Calculated properties

PtNiCuAl3 (P4mm) by rev-vdW-DF2 => unit cell volume (Z = 1) 79.45 Å³
Al3NbO7 (#62) by DFT-HSE06 => unit cell volume (44 atoms) 564.2 Å³